With r2SCAN+rVV10, we obtain for glassy 54ZnO·46SnO₂ (remark: a learned potential made the glass) a vibrational entropy at 300 K of 2.57 k_B per atom and a zero-point energy of 63.5 meV/atom. With r2SCAN+rVV10, we obtain for glassy 60La₂O₃·40HfO₂ (remark: a learned potential made the glass) a vibrational entropy at 300 K of 3.04 k_B per atom and a zero-point energy of 52.5 meV/atom. With r2SCAN+rVV10, we obtain for amorphous In20Ge14Se50S16 (remark: a learned potential made the glass) a vibrational entropy at 300 K of 4.70 k_B per atom and a zero-point energy of 29.0 meV/atom. Calculations on glassy 55GeO₂·45SiO₂ with r2SCAN+rVV10 (remark: a learned potential made the glass; the cells have voids) yield a vibrational entropy at 300 K of 2.06 k_B per atom and a zero-point energy of 90.7 meV/atom.